Simulation summary

Within HSE06+SOC, p-type carriers in Mg$_{2}$Al$_{2}$Te$_{2}$Se$_{3}$ in P$\bar{3}$m1 is found to have a S at carrier concentration 1e+18 cm⁻³ and T = 900 K of 691 μV/K, a S at carrier concentration 1e+19 cm⁻³ and T = 900 K of 494 μV/K, a S at carrier concentration 1e+20 cm⁻³ and T = 900 K of 304 μV/K and a S at carrier concentration 1e+21 cm⁻³ and T = 900 K of 141 μV/K.
N-type conduction in strontium magnesium molybdate in I4/m was studied in r2SCAN+SOC, where its S at carrier concentration 1e+18 cm⁻³ and T = 900 K equals -790 μV/K, its S at carrier concentration 1e+19 cm⁻³ and T = 900 K equals -591 μV/K, its S at carrier concentration 1e+20 cm⁻³ and T = 900 K equals -394 μV/K and its S at carrier concentration 1e+21 cm⁻³ and T = 900 K equals -202 μV/K.